Calculated properties

## Y₁₂Co₆In in Im-3
r2SCAN results
Y 4d orbital occupancy per atom: 2.1
mean energy of the filled yttrium 4d states measured from the Fermi level: -1.43 eV
Co 3d orbital occupancy per atom: 7.9
mean energy of the filled cobalt 3d states measured from the Fermi level: -1.80 eV
In 5s orbital occupancy per atom: 1.2
mean energy of the filled indium 5s states measured from the Fermi level: -5.46 eV

## Li₄Ti₃S₈ in R-3m
HSE06 results
theoretical Eg: 1.01 eV

## Zr₆CO (10-11) in P-31c, terminated by Zr over Zr and, on the other side, terminated by O over Zr
r2SCAN results
mean surface excess energy per unit area: 1.92 J m-2
average isotropic surface stress (positive = tensile): 1.7 N/m

## Ti₃Nb₂Fe₃Ru₂Sb₅ (130) in Imm2
PBEsol results
γ_surf: 1.91 J m-2

## Mo₄O₁₁ in Cc
r²SCAN+U results
net magnetization: 0.025 T

## AgMg₂GaS₄ in I-42m, substitutional Mn on the Mg site (MnMg), Δμ at the growth limit of lowest defect ΔHf
r²SCAN with HSE06 band edges results
energy of formation for net charge -1 with the electron chemical potential at the VBM: 3.77 eV

## MgBe₂Te₃ in Cc, substitutional F on the Te site (FTe), 4a (0.36, 0.4, 0.1)
HSE06 results
transition level (+1/−1) above Ev: 1.91 eV
transition level (+1/−1) below Ec: 0.85 eV

## Ti₄CoZn₃ in P4/mmm
LDA results
N(E) within ~0.2 eV of EF: 0.768 states/eV per atom

## Zn₃Al₃Si₂TaO₁₄ in P321
HSE06 results
volume: 10.7 Å³/atom

## SrPt₄B₄ in I4/m
r2SCAN results
formation energy from the elements: -0.47 eV/atom

## SrNi4O8 in R-3m
CHGNet 0.3.0 (machine-learned potential) results
K0: 48 GPa

## InAuNiSn in C2/m, (010) surface, 10.3 Å film
SOGGA results
N(E) within ~0.2 eV of EF: 0.534 states/eV per atom

## film of antifluorite Rh₂P(110) on hexagonal AlN(11-20)
r²SCAN+rVV10 results
minimum distance across the interface d_min: 2.13 Å
interface dipole: 0.54 eV

## Er2H2IBr3 in P3m1
r²SCAN+rVV10 shifted to the HSE06 gap results
n∞: 2.16
optical permittivity ε_opt: 4.66
RI at 589 nm: 2.23
optical anisotropy Δn in the long-wavelength limit: 0.059
birefringence (λ = 589 nm): 0.073
Abbe's number: 22

## K0.5Na0.5TaO3/LaAl0.5In0.5O3 on SrTiO3(001)
a dielectric-dependent hybrid + spin-orbit coupling results
Ev(K₀.₅Na₀.₅TaO₃) - Ev(LaAl₀.₅In₀.₅O₃): -0.021 eV
theoretical bandgap of K₀.₅Na₀.₅TaO₃: 4.009 eV
theoretical bandgap of LaAl₀.₅In₀.₅O₃: 6.431 eV

## In₃AsS₃ in Cm
r²SCAN+rVV10 results
phonon free energy Fph(50 K): 32 meV atom⁻¹
phonon free energy Fph(100 K): 26 meV atom⁻¹
phonon free energy Fph(298 K): -28 meV atom⁻¹
phonon free energy Fph(600 K): -170 meV atom⁻¹
phonon free energy Fph(1000 K): -417 meV atom⁻¹

## La₃Ir₄P₄ in Immm
HSE06 results
N(E) within ~0.4 eV of EF: 0.254 states/eV per atom

## tetragonal Ti₅Te₄(110)/monoclinic InNbO₄(010) contact
r²SCAN+rVV10 with HSE06 band edges results
remark: this method failed a lab check: a barrier's change between two metals on one substrate
Schottky barrier to the conduction band: 0.71 eV
Schottky barrier to the valence band: 4.16 eV

## Sr₃Pd₃Ga₂Sn in Amm2
optB88-vdW results
theoretical Eg: 0.00 eV

## Pt₅Si₃ (001) in C2/m
r2SCAN results
γ_surf: 1.17 J m-2

## V₂Ni₂Ga in Cmmm
r2SCAN results
formation energy from the elements: -0.24 eV/atom

## Cu₅O₄ in C2/m
r²SCAN+U results
volume: 10.9 Å³/atom

## AgSnF5 in C2/c
r²SCAN + spin-orbit coupling results
r²SCAN energy gap with spin-orbit interaction: 1.76 eV

## C₁₄H₁₀O₄S₂ in C2/c
r²SCAN+rVV10 results
volume: 10.3 Å³/atom

## C₁₂H₁₂N₂O₃S in P-1
r²SCAN+rVV10 results
N 2p orbital occupancy per atom: 2.7
occupied N 2p band center relative to the valence band maximum: -5.69 eV
S 3p orbital occupancy per atom: 3.9
occupied S 3p band center relative to the valence band maximum: -2.57 eV

## AgCrHfS₄ in Cm
r2SCAN results
average net Bader charge per Ag atom: 0.54 e
average net Bader charge per Cr atom: 1.40 e
average net Bader charge per Hf atom: 2.24 e
average net Bader charge per S atom: -1.04 e

## Ti₈N₇ in Fmmm
PBEsol with the coupling to phonons results
linear specific heat coefficient: 21.99 mJ/(mol K²)

## NaErS₂ in R-3m, substitutional Mg on the Er site (MgEr)
r²SCAN with HSE06 band edges results
remark: 4f levels left out
acceptor ionization energy (0/−1): 0.50 eV
acceptor level (0/−1) below Ec: 2.75 eV

## InCrTeO₆ in P-31c
r²SCAN+U results
In RMS displacement per axis at 0 K: 0.032 Å
Cr RMS displacement per axis at 0 K: 0.035 Å
Te RMS displacement per axis at 0 K: 0.027 Å
O RMS displacement per axis at 0 K: 0.052 Å

## TeSe2 in P-3m1
PET-OMat-S (machine-learned potential) results
remark: doubtful: it includes the strain energy of another functional's geometry
formation energy from the elements: 0.01 eV/atom

## film of cubic NiAl(110) on monoclinic Ni₃Sn₄(20-1)
r²SCAN+rVV10 results
work per unit area to separate the interface into two free surfaces: 2.50 J m-2
minimum distance across the interface d_min: 2.41 Å
Φ(NiAl) − Φ(Ni₃Sn₄): 0.46 eV

## Mg2TeS in R3m, at 300 K
r²SCAN+rVV10 results
single-grain lattice thermal conductivity κl (a axis, 100 nm grain): 8.0 W/m-K
κL along b in a single 100 nm grain: 8.0 W/m-K
intragranular κ_lat along the c axis (grain size 100 nm): 4.1 W/m-K